Simulation summary

Formula  Space group  Case  Theory  Remark  Result
molybdenum dinitride  P6₃/mmc  S_N  HSE  -  trap level Et − Ev (1+/0) 1.52 eV; trap depth Ec − Et (1+/0) 0.05 eV
spinel zinc gallate  Fd-3m  Cl_O  r2SCAN with HSE06 band edges  further charges may be stable  trap level Et − Ev (1+/0) 4.37 eV; trap depth Ec − Et (1+/0) 0.03 eV
Sr₂B₅O₉(OH)·H₂O  P1  Hᵢ  HSE  -  trap level Et − Ev (1+/1-) 4.09 eV; trap depth Ec − Et (1+/1-) 2.86 eV
defect spinel Ti₃Zn₂O₈  -  Nb_Ti  r2SCAN with HSE06 band edges  further charges may be stable  trap level Et − Ev (1+/0) 4.04 eV